Crystal	Symmetry	Case	Method	Mean isomer shift δ with respect to metallic iridium [mm/s]
orthorhombic CoIr₄Ni	Cmc2₁	193Ir nuclear gamma resonance (NGR) spectrum	r2SCAN	0.46
rhombohedral Ir₃Mg₂Sn₂	R-3m	193Ir nuclear gamma resonance (NGR) spectrum	r2SCAN	-0.57
monoclinic AgIr₃O₉	P2₁/m	193Ir nuclear gamma resonance (NGR) spectrum	r2SCAN	0.13
La3Ir4P4	Immm	193Ir Mössbauer spectrum	r2SCAN	-0.19
tetragonal CuGa₄Ir₃	I4/mmm	193Ir nuclear gamma resonance (NGR) spectrum	r2SCAN	-0.85
orthorhombic Ba₂In₁₃Ir₄	Cmc2₁	193Ir nuclear gamma resonance (NGR) spectrum	r2SCAN	-0.74
Sc5Ir4Cu	P4/mmm	193Ir Mössbauer spectrum	r2SCAN	1.26
triclinic CuIrS₂	P1	193Ir nuclear gamma resonance (NGR) spectrum	r2SCAN	-0.71